Calculated properties

Q: What does r²SCAN+U give for MnSnWO$_6$ in P-31c, trigonal?
A: The electrons per atom (filled shells, Mn 3d) is 5.1, the band centre from the valence band top (filled shells, Mn 3d) is -2.04 eV, the electrons per atom (filled shells, Sn 5s) is 0.6, the band centre from the valence band top (filled shells, Sn 5s) is -7.12 eV, the electrons per atom (filled shells, Sn 5p) is 0.8 and the band centre from the valence band top (filled shells, Sn 5p) is -4.94 eV.

Task: estimate the hybrid DFT (HSE06) result for NiP2O6 in C2/c.
Answer: theoretical least direct gap 5.97 eV